{"formula": "Ag2ZnSnS2Se2", "sg": "Fmm2", "xc": "GGA-PBEsol", "cell volume [Å³]": 763.5, "number of formula units Z": 4}
{"formula": "Mg2CrTiN4", "sg": "C2/m", "xc": "r²SCAN", "cell volume [Å³]": 303.7, "number of formula units Z": 4, "volume per atom [Å³]": 9.490}
{"formula": "LuGaF6", "sg": "R-3", "xc": "r²SCAN", "unit-cell volume (hexagonal axes) [Å³]": 347.5, "number of atoms in the cell": 24}
{"formula": "Tl2HCl", "sg": "P4/mmm", "xc": "rVV10", "volume of the unit cell [Å³]": 113.8, "number of atoms in the cell": 4}
{"formula": "rock-salt ScN", "xc": "PET-OMAD-S (machine-learned potential)", "unit cell volume [Å³]": 89.09, "number of formula units Z": 4}
{"formula": "In4As3P", "sg": "P-43m", "xc": "GGA-PBEsol", "unit cell volume [Å³]": 220.3, "number of formula units Z": 1}
{"formula": "Co3NiSi8", "sg": "Cmmm", "xc": "GGA-PBE", "conventional cell volume [Å³]": 309.4, "number of formula units Z": 2}
{"formula": "tetragonal AgInSe2", "xc": "r2SCAN+D3(BJ)-ATM", "unit cell volume (Z = 4) [Å³]": 443.5, "volume per atom [Å³]": 27.72}
{"formula": "Si2H7N3O2", "sg": "P-1", "xc": "rVV10", "unit cell volume (28 atoms) [Å³]": 299.4}
{"formula": "ZrNiAuAl", "sg": "P-3m1", "xc": "r2SCAN+rVV10", "unit cell volume (Z = 2) [Å³]": 130.9}
{"formula": "LaCuIn3", "sg": "Fmm2", "xc": "HISS+SOC", "unit cell volume [Å³]": 476.2, "number of formula units Z": 4}
{"formula": "CrV2C", "sg": "Cmcm", "xc": "GGA-PBEsol", "volume of the unit cell [Å³]": 161.8, "number of formula units Z": 4}
{"formula": "BaLa4Dy4Ru6", "sg": "P4/mmm", "xc": "r²SCAN", "unit-cell volume [Å³]": 415.1, "number of atoms in the cell": 15, "volume per atom [Å³]": 27.67}
{"formula": "RbLaCdSe3", "sg": "Cmcm", "xc": "r2SCAN+rVV10", "cell volume [Å³]": 759.6, "number of atoms in the cell": 24, "volume per atom [Å³]": 31.65}
{"formula": "Li2GeTe3", "sg": "Imm2", "xc": "LDA", "cell volume V (12 atoms) [Å³]": 344.9}
{"formula": "Sr3TiSiO7", "sg": "I4mm", "xc": "HSEsol", "conventional cell volume (Z = 2) [Å³]": 280.3}
{"formula": "Ni2SnSb", "sg": "P-6m2", "xc": "OFR2", "cell volume [Å³]": 67.15, "number of formula units Z": 1}
{"formula": "ThCr2Ge2C", "sg": "P4/mmm", "xc": "r2SCAN+rVV10", "cell volume [Å³]": 91.50, "number of formula units Z": 1, "volume per atom [Å³]": 15.25}
{"formula": "In5Ga3As8", "sg": "R3m", "xc": "GGA-PBEsol", "cell volume (hexagonal axes) [Å³]": 1254, "number of atoms in the cell": 48}
{"formula": "FePtNi6", "sg": "P4/mmm", "xc": "MACE-MPA-0 (machine-learned potential)", "volume of the conventional unit cell (Z = 1) [Å³]": 93.72}
{"formula": "HfV5", "sg": "P-3m1", "xc": "BEEF-vdW", "cell volume V (Z = 1) [Å³]": 89.57}
{"formula": "MgMnF4", "sg": "Cmmm", "xc": "GGA-PBE", "conventional cell volume (12 atoms) [Å³]": 150.8}
{"formula": "CaNi2PtAl2", "sg": "Cmmm", "xc": "GAM", "cell volume (Z = 2) [Å³]": 193.0}
{"formula": "Ag4V2O7", "sg": "Pbca", "xc": "r2SCAN+D3", "unit-cell volume (208 atoms) [Å³]": 2746}